optB88-vdW predicts that BaHOCl [P6$_{3}$mc, hexagonal] has a volume of the conventional unit cell (8 atoms) of 175.4 Å³.
SevenNet-l3i5 (machine-learned potential) predicts that AlCuHf [P$\bar{6}$m2, hexagonal] has a cell volume V (3 atoms) of 49.77 Å³.
DFT (PBEsol) gives HfNb2N [P4/nmm] a unit-cell volume (8 atoms) of 118.0 Å³.
PET-OMat-S (machine-learned potential) predicts that CdPbSeTe [R3m, rhombohedral] has a volume of the conventional unit cell (hexagonal axes) of 351.7 Å³, a number of atoms in the cell of 12 and a volume per atom of 29.31 Å³.
r2SCAN meta-GGA predicts that AlBN$_{2}$ [P$\bar{4}$m2, tetragonal] has a volume of the unit cell of 32.27 Å³ and a number of formula units Z of 1.
DFT (PBE) predicts that Al$_{3}$ScN$_{4}$ [Pm$\bar{3}$m, cubic] has a unit-cell volume of 75.44 Å³, a number of atoms in the cell of 8 and a volume per atom of 9.429 Å³.
rev-vdW-DF2 gives SnAgPt$_{2}$ [Fm$\bar{3}$m, cubic] a unit cell volume (Z = 4) of 279.6 Å³ and a volume per atom of 17.47 Å³.
r2SCAN+rVV10 predicts that Al$_{2}$Te$_{2}$S [Cc, monoclinic] has a unit cell volume (Z = 4) of 576.6 Å³ and a volume per atom of 28.83 Å³.
DFT (PBE) predicts that InBPSb [R3m, rhombohedral] has a cell volume (hexagonal axes, 12 atoms) of 268.2 Å³ and a volume per atom of 22.35 Å³.
DFT (PBEsol) predicts that IrRe$_{3}$Hf$_{2}$ [P6$_{3}$/mmc, hexagonal] has a cell volume V of 200.0 Å³ and a number of atoms in the cell of 12.
MACE-MPA-0 (machine-learned potential) gives MoWRu6Ge8 [R3] a unit cell volume (hexagonal axes, 48 atoms) of 707.2 Å³ and a volume per atom of 14.73 Å³.
TM predicts that Cd$_{2}$Mg [Fmmm, orthorhombic] has a cell volume of 246.3 Å³, a number of formula units Z of 4 and a volume per atom of 20.52 Å³.